First-principles data

Within r2SCAN with spin–orbit coupling, hole carriers in SnLa₂O₅ (space group Pbam) is found to have a maximum power factor divided by relaxation time at 300 K of 10 ×10¹⁰ W/(m K² s), a maximum power factor divided by relaxation time at 600 K of 19 ×10¹⁰ W/(m K² s) and a maximum power factor divided by relaxation time at 900 K of 23 ×10¹⁰ W/(m K² s).
Within r2SCAN, the (100) surface plane of Mg₉W₁₂O₂H₂S₂₄Br₁₆ (space group C2) is found to have an E_surf of 0.87 J m⁻².
Within evGW0@PBEsol, C₂Cl₄S₂ (space group P2₁/c) (P = 1.5 GPa) is found to have a computed Eg^dir of 5.226 eV.
The (10-11) surface plane of Ga₂Mg₃S₆ (space group R3) (a half layer of Ga termination above S) was studied in r2SCAN, where its surface energy γ̄ (mean of top and bottom surfaces) equals 0.60 J m⁻², its height of occupied surface states above the valence-band maximum (VBM) equals 0.39 eV and its mean tensile surface stress averaged over in-plane directions equals 0.0 N/m.
CuCeS₂ (space group P2₁/c) was studied in r2SCAN, where its energy above the convex hull equals 8 meV/atom, its atomization energy per atom equals 5.08 eV atom⁻¹ and its mass per unit volume equals 5.50 g/cc.
Within MACE-MPA-0 (machine-learned potential), SnPdNi (space group I4/mmm) is found to have a volume of 16.4 Å3/atom.
PdNaRbSb₂ (space group Cmcm) was studied in r2SCAN+rVV10, where its ε2^inter(0.5 eV) equals 1.9, its ε2^inter(0.75 eV) equals 16, its ε2^inter(1 eV) equals 14, its ε2^inter(1.25 eV) equals 20, its ε2^inter(1.5 eV) equals 16 and its ε2^inter(2 eV) equals 19.
Within r2SCAN, Ni₆EuS₈ (space group R-3) is found to have a magnetization M of 0.33 Bohr magnetons per atom.
Within r2SCAN+rVV10, AcCeN₂I (space group P2₁/m) is found to have a conduction-band effective mass of 9.80 mₑ.
Au₂Pd₂Fe (space group I4/mmm) was studied in r2SCAN, where its closest Fe–Pd contact distance equals 2.59 angstrom and its closest Pd–Au contact distance equals 2.86 angstrom.
Sn2O(CN2) (space group Pccn) was studied in r2SCAN, where its conduction-band effective mass equals 0.51 mₑ.
RhCdF₆ (space group R-3) was studied in r2SCAN, where its DOS effective mass md* of the conduction band equals 7.9 mₑ, its NC (300 K) equals 5.6e+20 per cm³, its separation between the lowest conduction band and the next one of the same spin equals 2.32 eV, its opposite-spin CB edge relative to the overall CB minimum equals 2.00 eV, its effective mass of a hole (m*h) equals 9.4 mₑ and its density of states effective mass of holes equals 17 mₑ.
A (100) thin film of CuAuZr (~8 Å thick) was studied in PBEsol, where its lattice constant a equals 3.408 angstrom, its lattice parameter b equals 8.613 angstrom, its mean nearest-neighbour distance equals 2.703 angstrom and its thickness excluding van der Waals radii equals 6.629 angstrom.
Pmn21 WTe2(001) on Pa-3 PdAs2(100) was studied in r2SCAN+rVV10, where its separation work equals 0.47 J m⁻², its shortest nearest-neighbor distance across the interface equals 3.10 angstrom and its work function of WTe₂ minus that of PdAs₂ equals -0.44 eV.
A Mg dopant on an Al site in AlLi₃N₂ (space group Ia-3) (growth conditions giving the lowest defect formation energy) was studied in r2SCAN with HSE06 band edges (remark: further charges may be stable), where its formation energy ΔEf with the Fermi level at the center of the bandgap equals 0.31 eV.
Pt₆ThY (space group P4/mmm) was studied in r2SCAN, where its ħω_p (intraband, unscreened) equals 4.10 eV, its smallest eigenvalue of the unscreened plasma frequency tensor equals 3.57 eV, its position of the lowest plasmon resonance equals 13.27 eV, its percentage of solar radiation absorbed by an opaque slab equals 47 %, its daylight transmission at 10 nm thickness equals 9 % and its energy width ΔE of the hyperbolic window equals 0.00 eV.